Calculated properties

Calculations on zircon-type GdVO4 with DFT (r2SCAN) yield a unit cell volume of 330.0 Å³, a number of formula units Z of 4 and a volume per atom of 13.75 Å³.

With DFT (PBEsol), we obtain for Ba3TiAl2O9 (P-3m1) a unit cell volume of 180.9 Å³ and a number of formula units Z of 1.

With DFT (r2SCAN), we obtain for CsRhMo2O8 (P-3m1) a unit cell volume (Z = 1) of 227.0 Å³ and a volume per atom of 18.92 Å³.

With GFN1-xTB (tight binding), we obtain for Ti9Nb (P-6m2) a unit cell volume of 172.1 Å³ and a number of formula units Z of 1.

Calculations on Hf2TiNbN4 (R3m) with DFT (r2SCAN) yield a unit cell volume (hexagonal axes) of 260.9 Å³ and a number of formula units Z of 3.

Calculations on Ni3CoO4 (R-3m) with r2SCAN+U yield a unit cell volume (hexagonal axes) of 222.5 Å³ and a number of formula units Z of 3.

With DFT (PBE), we obtain for YScSb4 (Amm2) a unit cell volume (Z = 2) of 313.0 Å³.

Calculations on Sc2PbTiO6 (Pmn21) with DFT (PBE) yield a unit cell volume (20 atoms) of 246.6 Å³ and a volume per atom of 12.33 Å³.

With PET-OMat-S (machine-learned potential), we obtain for MgHgZn2Te4 (R3m) a unit cell volume (hexagonal axes) of 782.0 Å³ and a number of atoms in the cell of 24.

With r2SCANh, we obtain for KMnO2 (P21/m) a unit cell volume (Z = 2) of 109.9 Å³.

With DFT (PBEsol), we obtain for Hf2RuCu (Fm-3m) a unit cell volume of 264.7 Å³ and a number of atoms in the cell of 16.

Calculations on AuCu4In3 (P-6m2) with DFT (PBEsol) yield a unit cell volume (Z = 1) of 136.9 Å³ and a volume per atom of 17.12 Å³.

Calculations on InGaHf2N2Cl2 (P-3) with r2SCAN+rVV10 yield a unit cell volume of 904.8 Å³ and a number of formula units Z of 6.

Calculations on As2O2Cl6 (P21/c) with r2SCAN+D4 yield a unit cell volume of 472.6 Å³ and a number of atoms in the cell of 20.

With r2SCAN+rVV10, we obtain for SnPbSi2Se6 (P312) a unit cell volume of 270.6 Å³ and a number of atoms in the cell of 10.

With DFT (PBEsol), we obtain for TiMoCAs (P-6m2) a unit cell volume of 102.9 Å³ and a number of atoms in the cell of 8.

Calculations on KAgPbN2 (P-4m2) with PET-MAD-S 1.6 (machine-learned potential) yield a unit cell volume of 108.7 Å³, a number of formula units Z of 1 and a volume per atom of 21.75 Å³.

With DFT (r2SCAN), we obtain for NbN (Fm-3m) a unit cell volume of 85.80 Å³ and a number of atoms in the cell of 8.

Calculations on CsAuSe (Cmcm) with DFT (r2SCAN) yield a unit cell volume of 442.0 Å³ and a number of atoms in the cell of 12.

Calculations on YAmN2 (R-3m) with DFT (r2SCAN) yield a unit cell volume (hexagonal axes) of 181.3 Å³ and a number of atoms in the cell of 12.

With DFT (r2SCAN), we obtain for Mg4Ga2BiSbN8 (Pm) a unit cell volume (Z = 1) of 211.9 Å³.

Calculations on Pt2CuAl (P4/mmm) with DFT (r2SCAN) yield a unit cell volume of 55.00 Å³ and a number of formula units Z of 1.

With rev-vdW-DF2, we obtain for B6N5Sb (P-62m) a unit cell volume (Z = 1) of 131.2 Å³.

With DFT (PBEsol), we obtain for CuCd2GaO4 (I-42m) a unit cell volume of 219.4 Å³ and a number of atoms in the cell of 16.